Computed values

Compound	Space group	Method	Result
Ti2Si2O7	C2/m	r2SCAN+U	principal component of the electric field gradient at the titanium site 6.64 ×10²¹ V/m²; electric field gradient asymmetry η at the titanium nucleus 0.55; absolute value of the nuclear quadrupole coupling constant of titanium 39.7 MHz; maximum titanium nuclear quadrupole resonance (NQR) frequency 8.23 MHz; principal component of the electric field gradient at the silicon site 1.96 ×10²¹ V/m²; electric field gradient asymmetry η at the silicon nucleus 0.63
spinel cadmium manganite	-	r2SCAN+U	principal component of the electric field gradient at the oxygen site -2.62 ×10²¹ V/m²; electric field gradient asymmetry η at the oxygen nucleus 0.04; absolute value of the nuclear quadrupole coupling constant of oxygen 1.62 MHz; maximum oxygen nuclear quadrupole resonance (NQR) frequency 0.486 MHz
BiMn2I8	C2/m	r2SCAN+U+rVV10	principal component of the electric field gradient at the bismuth site 4.55 ×10²¹ V/m²; electric field gradient asymmetry η at the bismuth nucleus 0.18; absolute value of the nuclear quadrupole coupling constant of bismuth 46.5 MHz; maximum bismuth nuclear quadrupole resonance (NQR) frequency 7.72 MHz; principal component of the electric field gradient at the manganese site -1.70 ×10²¹ V/m²; electric field gradient asymmetry η at the manganese nucleus 0.98
WPt₁₂In₃	P4/mmm	r²SCAN	principal component of the electric field gradient at the tungsten site 3.15 ×10²¹ V/m²; electric field gradient asymmetry η at the tungsten nucleus 0.00
C₁₇H₁₃NO₃	P-1	r2SCAN+rVV10	principal component of the electric field gradient at the nitrogen site -8.69 ×10²¹ V/m²; electric field gradient asymmetry η at the nitrogen nucleus 0.01; absolute value of the nuclear quadrupole coupling constant of nitrogen 4.30 MHz; maximum nitrogen nuclear quadrupole resonance (NQR) frequency 3.23 MHz
CsKCd2BiSb	P3m1	r2SCAN+rVV10	principal component of the electric field gradient at the cesium site -4.73 ×10²¹ V/m²; electric field gradient asymmetry η at the cesium nucleus 0.00; absolute value of the nuclear quadrupole coupling constant of cesium 0.392 MHz; maximum cesium nuclear quadrupole resonance (NQR) frequency 0.084 MHz; principal component of the electric field gradient at the potassium site -0.10 ×10²¹ V/m²; electric field gradient asymmetry η at the potassium nucleus 0.00
HoZnSn2	P4/nmm	r²SCAN	principal component of the electric field gradient at the zinc site -1.62 ×10²¹ V/m²; electric field gradient asymmetry η at the zinc nucleus 0.00; absolute value of the nuclear quadrupole coupling constant of zinc 4.79 MHz; maximum zinc nuclear quadrupole resonance (NQR) frequency 1.44 MHz
Ca₂AuSb	P4/mmm	r2SCAN+rVV10	principal component of the electric field gradient at the calcium site -0.66 ×10²¹ V/m²; electric field gradient asymmetry η at the calcium nucleus 0.96; absolute value of the nuclear quadrupole coupling constant of calcium 0.649 MHz; maximum calcium nuclear quadrupole resonance (NQR) frequency 0.125 MHz; principal component of the electric field gradient at the antimony site 6.69 ×10²¹ V/m²; electric field gradient asymmetry η at the antimony nucleus 0.00
Li₄Sc₃InS₈	R-3m	r²SCAN	principal component of the electric field gradient at the scandium site -0.166 ×10²¹ V/m²; electric field gradient asymmetry η at the scandium nucleus 0.59; absolute value of the nuclear quadrupole coupling constant of scandium 0.881 MHz; maximum scandium nuclear quadrupole resonance (NQR) frequency 0.182 MHz; principal component of the electric field gradient at the indium site -0.24 ×10²¹ V/m²; electric field gradient asymmetry η at the indium nucleus 0.00
EuRuTeO6	P-31c	r²SCAN	principal component of the electric field gradient at the oxygen site -9.90 ×10²¹ V/m²; electric field gradient asymmetry η at the oxygen nucleus 0.92; absolute value of the nuclear quadrupole coupling constant of oxygen 6.13 MHz; maximum oxygen nuclear quadrupole resonance (NQR) frequency 1.64 MHz
Ba₄AlAs₄	P4₂/nmc	r2SCAN+rVV10	principal component of the electric field gradient at the barium site -4.60 ×10²¹ V/m²; electric field gradient asymmetry η at the barium nucleus 0.97; absolute value of the nuclear quadrupole coupling constant of barium 26.2 MHz; maximum barium nuclear quadrupole resonance (NQR) frequency 15.0 MHz; principal component of the electric field gradient at the aluminum site 0.33 ×10²¹ V/m²; electric field gradient asymmetry η at the aluminum nucleus 0.00
Ti₂Fe	Cmcm	r²SCAN	principal component of the electric field gradient at the iron site -0.97 ×10²¹ V/m²; electric field gradient asymmetry η at the iron nucleus 0.69